compound  space group  system  method  remark  result
wurtz-stannite CdLi2SiS4  -  Ni substitutional on Li  r2SCAN with HSE06 band edges  further charges may be stable  zero-phonon transition energy for electron capture by the q = +1 defect 1.98 eV; Franck-Condon shift dFC for capture of an electron by a center of charge +1 0.36 eV; average phonon energy ⟨ħω⟩ for electron trapping at a defect of charge +1 41 meV; S (Huang–Rhys, lower bound) for e⁻ capture at q = +1 8.7; classical nonradiative multiphonon (NMP) barrier for electron capture in charge state +1 1.86 eV; vertical emission energy for radiative electron capture by the +1 state 1.63 eV
CrAlSbO6  #102  T = 300 K  r2SCAN+U  -  single-grain lattice thermal conductivity κl (a axis, 100 nm grain) 11 W/m·K; κL along b in a single 100 nm grain 11 W/m·K; phonon thermal conductivity in the c direction inside one 100 nm grain 9.8 W/m·K